{"formula": "monoclinic SrCa4CdSe6", "sg": "C2/m", "case": "-1.2% biaxial strain parallel to (010)", "xc": "DFT (r2SCAN)", "maximum first-shell bond length around selenium [Å]": 3.067, "ε⊥ (normal to the (010) plane) [%]": 0.900}
{"formula": "monoclinic As2Se3 (arsenic selenide)", "sg": "C2/m", "case": "uniaxial strain ε = +1% along [010]", "xc": "HSE06+D3", "maximum first-shell bond length around selenium [Å]": 2.855, "average strain perpendicular to the loading direction [%]": -0.416}